Simulation summary

TaRh2Cu (P4/mmm) | DFT (r2SCAN) | shear elastic modulus 112 GPa | modulus of elasticity 292 GPa | ν 0.31 | density 13.3 g/cm3 | bulk modulus −V(∂P/∂V) 250 GPa | universal anisotropy factor A$_{U}$ 0.51